Simulation summary

With AM05, we obtain for La3S4 (space group I-43d) a net magnetic moment of 0.00 μB/formula unit.
Calculations on Ga₃O₃N (space group R-3m) with r2SCANh yield a net magnetic moment of 0.00 μB/formula unit.
With DFT-r2SCAN, we obtain for KGdTe₂ (space group R-3m) a net magnetic moment of 0.00 μB/formula unit.
Calculations on Co₇Rh₃ (space group C2/m) with DFT-r2SCAN yield a net magnetic moment of 16.78 μB/formula unit.
With DFT-r2SCAN, we obtain for KPd₂Pb (space group Pmmn) a net magnetic moment of 0.00 μB/formula unit.
With DFT-r2SCAN, we obtain for Y2CuSe (space group Cmcm) a net magnetic moment of 0.00 μB/formula unit.
Calculations on Sc₃ZrRh₄SbTe₃ (space group P-43m) with DFT-r2SCAN yield a net magnetic moment of 0.00 μB/formula unit.
Calculations on ScTa₂O₅N (space group P2₁/c) with DFT-HSE06 yield a net magnetic moment of 0.00 μB/formula unit.